| formula | space group | functional | remark | result |
|---|---|---|---|---|
| LaScTa₂O₈ | C2 | SG4 | - | volume of the unit cell 294.2 Å³; number of atoms in the cell 24; volume per atom 12.26 Å³ |
| ramsdellite manganese dioxide | Pnma | r²SCAN+U | - | volume of the unit cell (Z = 4) 119.6 Å³ |
| Zn₆P₃As | R3̄m | GGA-PBEsol | - | volume of the unit cell (hexagonal axes, 30 atoms) 548.5 Å³ |
| Ti2CPb | C2/m | PET-MAD-S 1.6 (machine-learned potential) | - | volume of the unit cell (Z = 2) 126.0 Å³; volume per atom 15.75 Å³ |
| YBr4O(ClO2) | P-1 | r²SCAN+rVV10 | - | volume of the unit cell 411.7 Å³; number of atoms in the cell 18; volume per atom 22.87 Å³ |
| MgHg₂S₃ | P3m1 | r²SCAN | - | volume of the unit cell 299.1 Å³; number of atoms in the cell 12; volume per atom 24.92 Å³ |
| AgGaBr₄ | C2 | HSE | - | volume of the unit cell 437.3 Å³; number of atoms in the cell 12; volume per atom 36.44 Å³ |
| PbSi₇ | R3m | GGA-PBEsol | - | volume of the unit cell (hexagonal axes) 527.0 Å³; number of atoms in the cell 24 |
| MgAlInHfO₆ | R3 | GGA-PBEsol | - | volume of the unit cell (hexagonal axes) 329.5 Å³; number of formula units Z 3 |
| cadmium indium selenide (CdIn₂Se₄) | P4̄2m | GGA-PBEsol | - | volume of the unit cell (7 atoms) 197.6 Å³ |
| Sr₂TiMoO₆ | I4/m | r²SCAN | doubtful | volume of the unit cell (Z = 2) 246.0 Å³; volume per atom 12.30 Å³ |
| Hf3ScSb2 | P-4m2 | r²SCAN | - | volume of the unit cell (Z = 1) 130.9 Å³; volume per atom 21.82 Å³ |
| AgAu₅Cd₂ | I4/mmm | HISS | - | volume of the unit cell 288.1 Å³; number of atoms in the cell 16 |
| magnesium metaborate (MgB₂O₄) | I4̄ | HSE | - | volume of the unit cell 115.4 Å³; number of formula units Z 2; volume per atom 8.240 Å³ |
| Co₅Ni₂ | C2/m | GGA-PBEsol | - | volume of the unit cell (Z = 2) 145.6 Å³; volume per atom 10.40 Å³ |
| YScSi₂O₇ | C2 | GGA-PBE | - | volume of the unit cell 274.5 Å³; number of formula units Z 2; volume per atom 12.48 Å³ |
| MgTaPd2 | P4/mmm | r²SCAN | - | volume of the unit cell 63.24 Å³; number of formula units Z 1; volume per atom 15.81 Å³ |
| TaPtAl | F4̄3m | HISS | - | volume of the unit cell (12 atoms) 216.9 Å³ |
| D022 tantalum trialuminide | - | PET-OMat-S (machine-learned potential) | - | volume of the unit cell (8 atoms) 128.0 Å³ |
| Cs2SnBr4I2 | I4/mmm | PET-OMAD-S (machine-learned potential) | - | volume of the unit cell 680.8 Å³; number of atoms in the cell 18 |
| CuPt-ordered GaAlAs2 | R3m | GGA-PBEsol | - | volume of the unit cell (hexagonal axes) 273.8 Å³; number of formula units Z 3 |
| CuAsO2 | Pbcm | r²SCAN+rVV10 | - | volume of the unit cell 222.2 Å³; number of atoms in the cell 16; volume per atom 13.89 Å³ |
| Nb₄Al₄Si₄C₁₁ | P3m1 | r²SCAN | - | volume of the unit cell (23 atoms) 252.8 Å³; volume per atom 10.99 Å³ |
| Ca₆ZrO₈ | Fm3̄m | r²SCAN | - | volume of the unit cell 868.8 Å³; number of atoms in the cell 60 |
| InSbO₂ | R3̄m | HSE | - | volume of the unit cell (hexagonal axes) 190.1 Å³; number of atoms in the cell 12 |
| La2Zn2O5 | Pnma | HSE | - | volume of the unit cell 502.2 Å³; number of atoms in the cell 36 |
| Ca₃MnC | Pmmm | r²SCAN | - | volume of the unit cell 140.0 Å³; number of atoms in the cell 5 |
| Ac₃Al₂S₇ | P6₃ | r²SCAN | - | volume of the unit cell 603.8 Å³; number of formula units Z 2 |
| MgTi3N | Pm-3m | GGA-PBEsol | - | volume of the unit cell 71.54 Å³; number of formula units Z 1 |
| Ca₄Sb₃ | I4̄3d | r²SCAN+rVV10 | - | volume of the unit cell 837.5 Å³; number of atoms in the cell 28; volume per atom 29.91 Å³ |
| PdTl₂Br₆ | Fm3̄m | r²SCAN+SOC | - | volume of the unit cell 1091 Å³; number of formula units Z 4 |
| MnFe₂Ni₉ | P4/mmm | LDA | - | volume of the unit cell (Z = 1) 123.2 Å³ |